DFT results

Calculations on cubic MgCr2Te4 (Fd-3m, #227) (T = 300 K) with r2SCAN+rVV10 yield a frequency below which heat is carried (50%) of 38 cm-1 and a frequency below which heat is carried (90%) of 79 cm-1.

With r2SCAN, we obtain for trigonal BiMgIO6 (P312, #149) (T = 600 K) a frequency below which heat is carried (50%) of 63 cm-1 and a frequency below which heat is carried (90%) of 421 cm-1.